Task: estimate the r²SCAN with HSE06 band edges result for Mg on La's site in La3AgSiS7 (space group P63) (in the growth that favours it most) (remark: further charges may be stable).
Answer: defect formation enthalpy with the Fermi energy at midgap 1.16 eV

Task: estimate the r²SCAN+rVV10 result for a film of Ta2AlC (0001) on AlN (11-20), coincidence cell 3.
Answer: minimum atom–atom distance between film and substrate 2.21 Å and interface dipole potential step ΔV 1.80 eV

Q: What does DFT-r2SCAN give for Ni2PtZn (space group P4/mmm)?
A: The perceptual lightness L* is 83, the CIELAB a* is 1, the CIELAB b* is 0.00 and the chroma (C*ab) is 1.

Task: estimate the r²SCAN and HSE06 result for Cu3O2F2 (space group P21/c).
Answer: electronic dielectric constant 3.57, lattice contribution to the permittivity ε_latt 3.68, index of refraction 1.89, Δn 0.065, optical reflectivity at photon energies below Eg 0.095 and optical polarizability 8.78 Å³ per formula unit

Task: estimate the DFT-PBEsol result for Nb4Ru5Ag (space group C2/m).
Answer: atomic volume 15.4 Å^3/atom

Task: estimate the DFT-r2SCAN result for beta1-NiZn.
Answer: rms group velocity of electrons at the Fermi energy 8.27 10⁵ m/s, plasma frequency ωp along a 5.52 eV, ωp (E ∥ b) 5.52 eV and plasma frequency along the c axis 8.07 eV

Q: What does DFT-r2SCAN give for O 1s core-level photoemission in cubic CaTiO3 (space group Pm-3m) (reference: IrO2, in space group 136)?
A: The binding energy below the valence band edge is 527.90 eV, the XPS binding energy shift is -2.10 eV, the initial-state shift is -3.28 eV and the final-state screening contribution to the chemical shift is 1.18 eV.

Q: What does a dielectric-dependent hybrid + SOC give for the β-AlGaO3/β-(Al0.625Ga0.375)2O3 heterojunction on a (010) β-Ga2O3 substrate?
A: The CBM of β-(Al0.625Ga0.375)2O3 relative to β-AlGaO3 is 0.187 eV, the theoretical band gap Eg of β-AlGaO3 is 6.116 eV and the theoretical band gap Eg of β-(Al0.625Ga0.375)2O3 is 6.367 eV.

Task: estimate the r²SCAN+rVV10 result for GeP (space group R-3m) (T/K = 300).
Answer: 50% thermal conductivity accumulation frequency at 100 nm grain size 102 cm-1 and 90% thermal conductivity accumulation frequency at 100 nm grain size 163 cm-1

Q: What does r²SCAN+rVV10 shifted to the HSE06 gap give for C19H19NO (space group Cc)?
A: The photon energy hν at the 1 per micron onset of direct absorption is 4.45 eV, the theoretical absorption onset relative to the band gap is 0.02 eV, the photon energy hν at the 10 per micron onset of direct absorption is 5.11 eV, the linear absorption coefficient (direct transitions, 589 nm) is 0.00 per μm and the limiting efficiency of a 0.5-micrometre-thick solar cell based on the direct absorption spectrum is 0.0 %.

Task: estimate the DFT-r2SCAN result for Zr2Ag2GeSiAs2 (space group P-4m2).
Answer: volume-specific absorption cross-section σ_abs/V of a small sphere in H₂O (400–700 nm) 12 μm²/μm³ and volume-specific absorption cross-section σ_abs/V of a small sphere in H₂O (700–1350 nm) 4.9 μm²/μm³

Task: estimate the DD-r²SCANH result for Ca2AsH (space group Cmcm).
Answer: theoretical largest spacing between adjacent energy levels near the Fermi level 2.131 eV and theoretical energy gap between occupied and unoccupied states 2.131 eV